{"formula": "Mg3NiO4", "sg": "Pm-3m", "case": "temperature: 300, grain: 20, mass of: Mg, mass: 61.0", "xc": "Boltzmann equation in r²SCAN+U, with Mg's mass set to 61", "average frequency-normalised phonon broadening at 300 K from Boltzmann transport in r2SCAN+U with a modified mass for one element [%]": 1.72, "relative coherence contribution to the lattice thermal conductivity at 300 K (BTE, r2SCAN+U, mass of one element modified) [%]": 1.59, "4ph share of the total scattering rate of heat-carrying phonons at 300 K (r2SCAN+U phonon BTE, mass substitution on one element) [%]": 5.8, "phonon mean free path at 50% cumulative lattice thermal conductivity at 300 K (BTE, r2SCAN+U, one element's mass changed) [nm]": 228.1}